Calculated properties

formula & symmetry & functional & result \\
\hline
Au3Sb2 & #166 & r²SCAN & unscreened free-carrier plasma energy ħω_p 7.91 eV; minimum Drude plasma frequency over polarization directions 7.05 eV; energy of the lowest plasmon mode 9.72 eV; LSPR quality factor −ε′/ε″ (λ = 633 nm) 1.3; absorptance averaged over the solar spectrum in the opaque limit 17 %; visible light transmittance of a 10 nm film 15 % \\
ZrPd4Zn2Ga & P4/mmm & r²SCAN & unscreened free-carrier plasma energy ħω_p 5.30 eV; minimum Drude plasma frequency over polarization directions 4.18 eV; energy of the lowest plasmon mode 12.87 eV; absorptance averaged over the solar spectrum in the opaque limit 43 %; visible light transmittance of a 10 nm film 30 %; energy width ΔE of the hyperbolic window 0.00 eV \\
LaNiAgSn2 & #129 & r²SCAN & unscreened free-carrier plasma energy ħω_p 4.48 eV; minimum Drude plasma frequency over polarization directions 3.60 eV; energy of the lowest plasmon mode 12.88 eV; absorptance averaged over the solar spectrum in the opaque limit 46 %; visible light transmittance of a 10 nm film 31 %; energy width ΔE of the hyperbolic window 0.00 eV \\
Sc3Mg2Pd4 & #164 & r²SCAN & unscreened free-carrier plasma energy ħω_p 3.64 eV; minimum Drude plasma frequency over polarization directions 3.20 eV; energy of the lowest plasmon mode 11.37 eV; LSPR quality factor −ε′/ε″ (λ = 633 nm) 0.51; absorptance averaged over the solar spectrum in the opaque limit 37 %; visible light transmittance of a 10 nm film 42 % \\
Hf3Zr2Bi2 & #12 & r²SCAN & unscreened free-carrier plasma energy ħω_p 2.53 eV; minimum Drude plasma frequency over polarization directions 2.15 eV; energy of the lowest plasmon mode 17.48 eV; absorptance averaged over the solar spectrum in the opaque limit 47 %; visible light transmittance of a 10 nm film 24 %; energy width ΔE of the hyperbolic window 0.00 eV \\
Pd3In & #59 & r²SCAN & unscreened free-carrier plasma energy ħω_p 5.50 eV; minimum Drude plasma frequency over polarization directions 5.34 eV; LSPR quality factor −ε′/ε″ (λ = 633 nm) 0.47; absorptance averaged over the solar spectrum in the opaque limit 35 %; visible light transmittance of a 10 nm film 28 %; energy width ΔE of the hyperbolic window 0.00 eV \\
NdRhSn & #189 & r²SCAN & unscreened free-carrier plasma energy ħω_p 2.95 eV; minimum Drude plasma frequency over polarization directions 2.70 eV; energy of the lowest plasmon mode 14.27 eV; absorptance averaged over the solar spectrum in the opaque limit 48 %; visible light transmittance of a 10 nm film 20 %; energy width ΔE of the hyperbolic window 0.00 eV \\
HfZrN2 & P63/mmc & r²SCAN & unscreened free-carrier plasma energy ħω_p 1.69 eV; minimum Drude plasma frequency over polarization directions 1.31 eV; energy of the lowest plasmon mode 3.18 eV; onset of interband transitions 0.40 eV; width of the transparent window on the high-energy side of the plasmon 0.00 eV; LSPR quality factor −ε′/ε″ (λ = 633 nm) 0.02 \\
HfPd6Au2 & C2/m & r²SCAN & unscreened free-carrier plasma energy ħω_p 4.01 eV; minimum Drude plasma frequency over polarization directions 3.17 eV; LSPR quality factor −ε′/ε″ (λ = 633 nm) 0.23; absorptance averaged over the solar spectrum in the opaque limit 38 %; visible light transmittance of a 10 nm film 23 %; energy width ΔE of the hyperbolic window 0.00 eV \\
YPd15In4 & P4/mmm & r²SCAN & unscreened free-carrier plasma energy ħω_p 3.80 eV; minimum Drude plasma frequency over polarization directions 2.82 eV; LSPR quality factor −ε′/ε″ (λ = 633 nm) 0.19; absorptance averaged over the solar spectrum in the opaque limit 39 %; visible light transmittance of a 10 nm film 21 %; energy width ΔE of the hyperbolic window 0.00 eV \\
ZnGa2Al & #123 & r²SCAN & unscreened free-carrier plasma energy ħω_p 12.06 eV; minimum Drude plasma frequency over polarization directions 11.32 eV; energy of the lowest plasmon mode 14.19 eV; LSPR quality factor −ε′/ε″ (λ = 633 nm) 2.0; absorptance averaged over the solar spectrum in the opaque limit 9 %; visible light transmittance of a 10 nm film 7 % \\
SrMnC & #129 & r²SCAN+rVV10 & unscreened free-carrier plasma energy ħω_p 2.23 eV; minimum Drude plasma frequency over polarization directions 0.58 eV; energy of the lowest plasmon mode 11.07 eV; LSPR quality factor −ε′/ε″ (λ = 633 nm) 0.20; absorptance averaged over the solar spectrum in the opaque limit 55 %; visible light transmittance of a 10 nm film 50 % \\
Ta2MnFeIr2Zn2 & #115 & r²SCAN & unscreened free-carrier plasma energy ħω_p 2.51 eV; minimum Drude plasma frequency over polarization directions 2.12 eV; energy of the lowest plasmon mode 16.06 eV; absorptance averaged over the solar spectrum in the opaque limit 48 %; visible light transmittance of a 10 nm film 23 %; energy width ΔE of the hyperbolic window 0.00 eV \\
Sr3Au9In2 & Immm & r²SCAN & unscreened free-carrier plasma energy ħω_p 4.30 eV; minimum Drude plasma frequency over polarization directions 3.68 eV; LSPR quality factor −ε′/ε″ (λ = 633 nm) 0.90; absorptance averaged over the solar spectrum in the opaque limit 31 %; visible light transmittance of a 10 nm film 33 %; energy width ΔE of the hyperbolic window 0.00 eV \\
NbCuP2 & #62 & r²SCAN & unscreened free-carrier plasma energy ħω_p 3.19 eV; minimum Drude plasma frequency over polarization directions 2.98 eV; energy of the lowest plasmon mode 20.49 eV; absorptance averaged over the solar spectrum in the opaque limit 46 %; visible light transmittance of a 10 nm film 22 %; energy width ΔE of the hyperbolic window 0.00 eV \\
Ca2Au7In & #115 & r²SCAN & unscreened free-carrier plasma energy ħω_p 4.78 eV; minimum Drude plasma frequency over polarization directions 4.70 eV; LSPR quality factor −ε′/ε″ (λ = 633 nm) 0.95; absorptance averaged over the solar spectrum in the opaque limit 32 %; visible light transmittance of a 10 nm film 43 %; energy width ΔE of the hyperbolic window 0.00 eV \\
ZnGaSn & F-43m & r²SCAN & unscreened free-carrier plasma energy ħω_p 9.54 eV; energy of the lowest plasmon mode 13.22 eV; LSPR quality factor −ε′/ε″ (λ = 633 nm) 1.8; absorptance averaged over the solar spectrum in the opaque limit 15 %; visible light transmittance of a 10 nm film 18 %; mean ε2 over 800–2500 nm (interband only, no Drude term) 44 \\
GeIrSe4 & #12 & r²SCAN+rVV10 & unscreened free-carrier plasma energy ħω_p 2.47 eV; minimum Drude plasma frequency over polarization directions 1.84 eV; energy of the lowest plasmon mode 1.23 eV; width of the transparent window on the high-energy side of the plasmon 0.00 eV; absorptance averaged over the solar spectrum in the opaque limit 62 %; visible light transmittance of a 10 nm film 39 % \\
SrYIn4O8 & #160 & r²SCAN & unscreened free-carrier plasma energy ħω_p 2.36 eV; minimum Drude plasma frequency over polarization directions 2.15 eV; energy of the lowest plasmon mode 1.19 eV; onset of interband transitions 1.40 eV; width of the transparent window on the high-energy side of the plasmon 0.21 eV; absorptance averaged over the solar spectrum in the opaque limit 80 % \\
Rh2PtInB & #123 & r²SCAN & unscreened free-carrier plasma energy ħω_p 1.65 eV; minimum Drude plasma frequency over polarization directions 1.45 eV; energy of the lowest plasmon mode 20.92 eV; absorptance averaged over the solar spectrum in the opaque limit 43 %; visible light transmittance of a 10 nm film 17 %; energy width ΔE of the hyperbolic window 0.00 eV \\
RhIn3 & #62 & r²SCAN & unscreened free-carrier plasma energy ħω_p 3.89 eV; minimum Drude plasma frequency over polarization directions 3.75 eV; energy of the lowest plasmon mode 12.40 eV; absorptance averaged over the solar spectrum in the opaque limit 42 %; visible light transmittance of a 10 nm film 19 %; energy width ΔE of the hyperbolic window 0.00 eV \\
VNiZn2 & #123 & r²SCAN & unscreened free-carrier plasma energy ħω_p 3.10 eV; minimum Drude plasma frequency over polarization directions 2.60 eV; energy of the lowest plasmon mode 15.55 eV; absorptance averaged over the solar spectrum in the opaque limit 44 %; visible light transmittance of a 10 nm film 18 %; energy width ΔE of the hyperbolic window 0.00 eV \\
Sc3RuAl3Si2 & #189 & r²SCAN & unscreened free-carrier plasma energy ħω_p 2.19 eV; minimum Drude plasma frequency over polarization directions 1.98 eV; energy of the lowest plasmon mode 16.79 eV; absorptance averaged over the solar spectrum in the opaque limit 49 %; visible light transmittance of a 10 nm film 24 %; energy width ΔE of the hyperbolic window 0.00 eV \\
Ru5Al4Ge & #123 & r²SCAN & unscreened free-carrier plasma energy ħω_p 7.08 eV; minimum Drude plasma frequency over polarization directions 6.36 eV; absorptance averaged over the solar spectrum in the opaque limit 36 %; visible light transmittance of a 10 nm film 56 %; mean ε2 over 800–2500 nm (interband only, no Drude term) 4.4 \\
Re3N & #187 & r²SCAN & unscreened free-carrier plasma energy ħω_p 6.25 eV; minimum Drude plasma frequency over polarization directions 5.71 eV; absorptance averaged over the solar spectrum in the opaque limit 45 %; visible light transmittance of a 10 nm film 21 %; energy width ΔE of the hyperbolic window 0.00 eV; mean ε2 over 800–2500 nm (interband only, no Drude term) 19 \\
Th4GeAsTe2 & P2/m & r²SCAN+rVV10 & unscreened free-carrier plasma energy ħω_p 3.60 eV; minimum Drude plasma frequency over polarization directions 2.97 eV; energy of the lowest plasmon mode 15.45 eV; absorptance averaged over the solar spectrum in the opaque limit 51 %; visible light transmittance of a 10 nm film 58 %; energy width ΔE of the hyperbolic window 0.00 eV \\
Ca3Ni7Sn2 & #166 & r²SCAN & unscreened free-carrier plasma energy ħω_p 3.18 eV; minimum Drude plasma frequency over polarization directions 1.97 eV; energy of the lowest plasmon mode 12.32 eV; LSPR quality factor −ε′/ε″ (λ = 633 nm) 0.43; absorptance averaged over the solar spectrum in the opaque limit 40 %; visible light transmittance of a 10 nm film 35 % \\
Mg2Ga8Al & #123 & r²SCAN & unscreened free-carrier plasma energy ħω_p 8.41 eV; minimum Drude plasma frequency over polarization directions 7.79 eV; energy of the lowest plasmon mode 13.81 eV; LSPR quality factor −ε′/ε″ (λ = 633 nm) 1.5; absorptance averaged over the solar spectrum in the opaque limit 14 %; visible light transmittance of a 10 nm film 10 % \\
BaNi2Sn2 & C2/m & r²SCAN & unscreened free-carrier plasma energy ħω_p 3.60 eV; minimum Drude plasma frequency over polarization directions 3.46 eV; energy of the lowest plasmon mode 11.56 eV; LSPR quality factor −ε′/ε″ (λ = 633 nm) 0.25; absorptance averaged over the solar spectrum in the opaque limit 47 %; visible light transmittance of a 10 nm film 41 % \\
ordered RuTe1.5Se0.5 & #6 & r²SCAN+rVV10 & unscreened free-carrier plasma energy ħω_p 1.57 eV; minimum Drude plasma frequency over polarization directions 1.43 eV; energy of the lowest plasmon mode 20.10 eV; absorptance averaged over the solar spectrum in the opaque limit 51 %; visible light transmittance of a 10 nm film 24 %; energy width ΔE of the hyperbolic window 0.00 eV \\
Ca2Zn3Si & #69 & r²SCAN & unscreened free-carrier plasma energy ħω_p 3.45 eV; minimum Drude plasma frequency over polarization directions 3.36 eV; energy of the lowest plasmon mode 12.74 eV; LSPR quality factor −ε′/ε″ (λ = 633 nm) 0.33; absorptance averaged over the solar spectrum in the opaque limit 40 %; visible light transmittance of a 10 nm film 30 % \\
Mg3Ga8Al3 & #71 & r²SCAN & unscreened free-carrier plasma energy ħω_p 6.78 eV; minimum Drude plasma frequency over polarization directions 6.34 eV; energy of the lowest plasmon mode 14.01 eV; LSPR quality factor −ε′/ε″ (λ = 633 nm) 0.74; absorptance averaged over the solar spectrum in the opaque limit 21 %; visible light transmittance of a 10 nm film 9 % \\